Calculated properties

Within r2SCAN, V3CoB4 [Pmm2] is found to have a rigidity modulus of 208 GPa and a Young's modulus of 499 GPa. Within HSE06, FeGe2F6 [P-1] (-3% biaxial strain in the (001) plane) is found to have a maximum local spin moment of 3.739 μ_B.